Simulation summary

Calculations on TiTaCo2 (P4/mmm) with r2SCAN yield a N_3d(E_F) of Ti in states/(eV·Ti atom) of 0.92, a N_5d(E_F) of Ta in states/(eV·Ta atom) of 1.00 and a N_3d(E_F) of Co in states/(eV·Co atom) of 0.28.
With r2SCAN+U, we obtain for a random alloy of V0.5Al1.5O3 (R-3c) an enthalpy of mixing of 30.0 meV per atom, an enthalpic interaction parameter of 0.400 eV per shared site, a total spin moment per atom of 0.00 μB per atom, a ρ of 4.24 g cm⁻³ and an excess volume over the linear Vegard interpolation between end members of 0.5 %.
Calculations on the copper tin lead telluride Cu4SnPbTe6 (Cm, no. 8) with r2SCAN yield a frequency of the lowest Γ-point optical mode (negative values denote imaginary frequencies) of 34.08 cm^-1.
Calculations on Ca2Mg3Rh intermetallic (R-3m, no. 166) with r2SCAN yield an imaginary part of the interband dielectric function at 3 eV of 6.6 and an imaginary part of the interband dielectric function at 5 eV of 2.9.
Calculations on MgZn5S2Se4 (Cm, no. 8) with PET-OMAD-S (machine-learned potential) yield a volume per atom of 21.9 Å³/atom.
With r2SCAN, we obtain for ordered RhIn0.2Ga0.8 (P4/mmm, no. 123) an unscreened plasma energy of the conduction electrons of 4.80 eV, a smallest principal value of unscreened ħω_p of 4.74 eV, an energy of the lowest-lying plasmon of 19.04 eV, a fraction of incident sunlight absorbed by an opaque specimen of 46 %, a light transmittance τ_v of a 10 nm layer of 29 % and a bandwidth of hyperbolic dispersion of 0.00 eV.
Calculations on Ru2Pt2PdMn2Ni (C2/m, no. 12) (keeping the Fe2Pt2PdMn2Ni lattice) with PET-OMat-S (machine-learned potential) yield a compression modulus of 222 GPa.
Calculations on Ti5Al2C3 MAX phase(01-12) surface (terminated by a half-occupied layer of TiC, with Al beneath) with r2SCAN yield a work function φ of 3.99 eV.
Calculations on the (100) surface of Cu3VSe4 (P-43m) with r2SCAN yield a surface IP of 4.50 eV.
Calculations on a Co(i) center in melt-quenched amorphous LaO (atomic ratio La:O = 40:60) with HSE06 (remark: this method missed its lab check; a learned potential made the glass) yield a standard deviation over sites of the vertical charge transition level above the VBM, charge +3 to +2 of 0.17 eV, a standard deviation over sites of the vertical charge transition level above the VBM, charge +2 to +3 of 0.20 eV, a standard deviation over sites of the vertical charge transition level above the VBM, charge +1 to +2 of 0.48 eV and a standard deviation over sites of the vertical charge transition level above the VBM, charge 0 to +1 of 0.23 eV.
Calculations on VNi5Pt2 (Pbam) with r2SCAN yield a N_3d(E_F) of V in states/(eV·V atom) of 1.19, a N_3d(E_F) of Ni in states/(eV·Ni atom) of 1.36 and a N_5d(E_F) of Pt in states/(eV·Pt atom) of 0.48.
With r2SCAN, we obtain for Be2Si2As3P (C2, no. 5) a static dielectric constant of 10.4.
With r2SCAN+rVV10, we obtain for C16H32CoN2O16P4 (P-1) a local magnetic moment on Co of 2.60 μ_B.
Calculations on a (11-20)-oriented surface of magnesium yttrium cobalt oxide MgY2CoO6 (R-3, no. 148) (8.1-Å-thick slab) with PBEsol yield a mean density of states in a window of roughly ±0.2 eV centred on E_F of 0.464 states/eV per atom, a spin polarization ratio near the Fermi energy of -97.56 % and a maximum local spin moment of 1.905 μ_B.
Calculations on GaAlF6 (R-3) with first-order quasi-harmonic phonons in HSE06 (with r2SCAN's k-mesh correction) yield a proportion of the positive thermal expansion contribution cancelled by negative-Grüneisen phonons at 300 K in HSE06 of 0.00 %, a coefficient of thermal expansion α_a at 300 K calculated with the HSE06 hybrid functional of 30.7 ppm/K, a HSE06 α_b at 300 K of 30.7 ppm/K, a coefficient of linear thermal expansion α_c along c at 300 K calculated with the HSE06 hybrid functional of 2.6 ppm/K, a minimum principal thermal expansivity at 300 K calculated with HSE06 of 2.6 ppm/K and a max. CLTE in any direction (300 K, HSE06) of 30.7 ppm/K.
Calculations on Ag3OsBr6Cl2 (C2/m) with r2SCAN+rVV10 yield a volume per atom of 26.3 Å³/atom.
With r2SCAN, we obtain for Ti4AlGe6Si (I-4m2, no. 119) an electric field gradient V_zz at Al of -0.95 ×10²¹ V/m², an EFG asymmetry (Al) of 0.00, an absolute value of the nuclear quadrupole coupling constant of aluminum of 3.37 MHz, a highest nuclear quadrupole resonance frequency of aluminum of 1.01 MHz, an electric field gradient V_zz at Si of -3.49 ×10²¹ V/m² and an EFG asymmetry (Si) of 0.00.
With r2SCAN, we obtain for the titanium nickel palladium antimonide Ti3Ni2Pd2Sb4 (Pm, no. 6) a volume per atom of 18.4 Å³/atom.
With r2SCAN+U, we obtain for LiNbO3-type MnSnO3 a C11 of 311 GPa, a C12 of 147 GPa, a C13 of 121 GPa, a C33 of 243 GPa, a C44 of 83.2 GPa and a C14 of 0.7 GPa.
Calculations on orthorhombic Sb2Se3 (Pnma, no. 62) with r2SCAN+rVV10 yield a C11 of 27.2 GPa, a C12 of 16.9 GPa, a C13 of 8.6 GPa, a C22 of 81.5 GPa, a C23 of 17.5 GPa and a C33 of 18.8 GPa.
Calculations on HfMoS3Te (P3m1, no. 156) (P = 1 GPa) with LDA yield a mean density of states in a window of roughly ±0.2 eV centred on E_F of 0.630 states/eV per atom.
Calculations on Na2MgPo2 (Ibam, no. 72) with r2SCAN+rVV10 shifted to the HSE06 gap yield a calculated E_onset − E_g of 0.13 eV, an energy at which direct absorption first reaches 10 per micrometre of 3.06 eV, an optical absorption coefficient for vertical transitions at a wavelength of 589 nm of 2.6 per μm and a photovoltaic efficiency limit of a 0.5 μm film from direct optical transitions of 23.2 %.
Calculations on the niobium aluminum carbide Nb8AlC4 (C2/m, no. 12) with r2SCAN yield a volume per atom of 14.3 Å³/atom.
With DD-RSH-CAM, we obtain for a H(i) center in ordered Hf0.5Ti0.5O2 (P-1, no. 2) (remark: further charges may be stable) an emission FWHM at 300 K for hole capture in charge state 0 of 0.71 eV.
Calculations on Ba2LaNbO6 (C2/m) with HSE06 yield a high-frequency relative permittivity of 4.23, a refractive index of 2.06, a linear birefringence of 0.016, a sub-bandgap reflectance of 0.119 and a clamped-ion polarisability of 20.0 Å³ per formula unit.
With r2SCAN+U, we obtain for beta-CoB4O7 a C44 of 144 GPa, a C55 of 140 GPa and a C66 of 115 GPa.
Calculations on Mn3Ru intermetallic (Immm, no. 71) with r2SCAN yield a shear modulus μ of 60.1 GPa, a Young's modulus of elasticity of 156 GPa, a Poisson's ratio σ of 0.30, a ρ of 8.00 g cm⁻³, a hydrostatic bulk modulus of 128 GPa and a universal anisotropy index A^U of 5.4.
Calculations on the tantalum indium telluride Ta8InTe (P4/mmm, no. 123) with r2SCAN+rVV10 yield a volume per atom of 20.0 Å³/atom.
Calculations on SbSe (Imm2, no. 44) with HSE06 + spin-orbit coupling yield an undoped conductivity σ along lattice vector c divided by scattering time τ at 300 K of 2.1 ×10¹⁸ per Ω m s, an undoped conductivity σ along lattice vector c divided by scattering time τ at 600 K of 7.2 ×10¹⁸ per Ω m s and an undoped conductivity σ along lattice vector c divided by scattering time τ at 900 K of 14 ×10¹⁸ per Ω m s.
Calculations on the strontium niobium nitride Sr2NbN3 (C2/c, no. 15) with r2SCAN yield a splitting of the top two valence bands of 0.06 eV.
Calculations on the yttrium platinum phosphide YPt3P (P4mm, no. 99) (ε_biax = -1% in the (001) plane) with PET-MAD-S 1.6 (machine-learned potential) yield a frequency of the lowest Γ-point optical mode (negative values denote imaginary frequencies) of 74.47 cm^-1.
With r2SCAN, we obtain for the manganese cobalt nitride MnCo3N (Pm-3m, no. 221) a density of states at the Fermi level of 0.22 per eV per atom.